DFT results

Task: estimate the DFT-HSE06 result for HfRuIrAl (F-43m).
Answer: volume of the unit cell (16 atoms) 242.6 Å³

Q: What does DFT-r2SCAN give for Zr5NbC6 (C2/m)?
A: The unit cell volume is 305.3 Å³, the number of atoms in the cell is 24 and the volume per atom is 12.72 Å³.

Q: What does MACE-MPA-0 (machine-learned potential) give for monoclinic NbVO₅ (No. 8)?
A: The unit cell volume (Z = 2) is 191.9 Å³.

Task: estimate the DFT-PBE result for WOs (Pm-3m).
Answer: unit cell volume 30.84 Å³ and number of atoms in the cell 2

Q: What does DFT-r2SCAN give for tetragonal Ni₆ZnAl (No. 123)?
A: The unit cell volume is 87.92 Å³ and the number of atoms in the cell is 8.

Q: What does DFT-r2SCAN give for CaLa2Pt4Ge3 (P-4m2)?
A: The unit cell volume (10 atoms) is 207.6 Å³.

Task: estimate the r²SCAN0 result for triclinic Y₈Sc₇CrO₂₄ (No. 2).
Answer: volume of the conventional unit cell 477.2 Å³ and number of formula units Z 1

Q: What does mBEEF give for orthorhombic FeRuIr₆ (No. 65) (remark: not the ground state; doubtful)?
A: The cell volume (Z = 2) is 214.2 Å³.

Task: estimate the r²SCAN+rVV10 result for tetragonal Gd₂Os (No. 139).
Answer: unit-cell volume (Z = 2) 153.5 Å³

Q: What does r²SCAN+rVV10 give for Ba2NCl (R-3m)?
A: The volume of the conventional unit cell (hexagonal axes, Z = 3) is 327.2 Å³.

Q: What does DFT-r2SCAN give for orthorhombic Sr₂ZnSiS₅ (No. 62)?
A: The unit cell volume (36 atoms) is 844.9 Å³.

Task: estimate the r²SCAN+rVV10 result for cubic ordered InBr₀.₅Cl₀.₅ (No. 225).
Answer: cell volume V 456.5 Å³, number of atoms in the cell 16 and volume per atom 28.53 Å³

Q: What does r²SCAN+rVV10 give for monoclinic SnMoO₅ (No. 15)?
A: The conventional cell volume is 440.7 Å³ and the number of formula units Z is 4.

Task: estimate the SevenNet-0 (machine-learned potential) result for tetragonal zirconium silicate (No. 115).
Answer: unit cell volume (6 atoms) 62.93 Å³

Task: estimate the r²SCAN+rVV10 result for monoclinic Mn₂Sc₂Se₅ (No. 12).
Answer: unit cell volume 1194 Å³, number of formula units Z 6 and volume per atom 22.12 Å³

Q: What does DFT-HSE06 give for trigonal LaGa₂SiGe (No. 156)?
A: The volume of the unit cell (5 atoms) is 111.5 Å³.

Task: estimate the DFT-PBEsol result for cubic TbPt₄Au (No. 216).
Answer: cell volume V (24 atoms) 414.3 Å³ and volume per atom 17.26 Å³

Q: What does DFT-HSE06 give for orthorhombic Cs₂GeP₂ (No. 72)?
A: The unit cell volume (20 atoms) is 696.2 Å³ and the volume per atom is 34.81 Å³.

Q: What does DFT-PBEsol give for tetragonal lead molybdate (No. 141)?
A: The conventional cell volume (Z = 4) is 406.2 Å³ and the volume per atom is 16.93 Å³.

Task: estimate the PET-MAD-S 1.6 (machine-learned potential) result for pyrite-type gold diantimonide.
Answer: cell volume V 308.4 Å³ and number of atoms in the cell 12

Q: What does DFT-r2SCAN give for monoclinic Ti₈MnWCo₂ (No. 12)?
A: The conventional cell volume is 353.8 Å³ and the number of atoms in the cell is 24.

Q: What does DFT-PBEsol give for trigonal Th₂PO₂ (No. 164)?
A: The unit-cell volume is 365.8 Å³ and the number of formula units Z is 4.

Q: What does DFT-r2SCAN give for chalcopyrite MgSnAs₂ (No. 122)?
A: The conventional cell volume is 442.1 Å³ and the number of formula units Z is 4.

Q: What does DFT-PBEsol give for monoclinic palladium diphosphide (No. 15)?
A: The unit cell volume is 197.7 Å³, the number of atoms in the cell is 12 and the volume per atom is 16.47 Å³.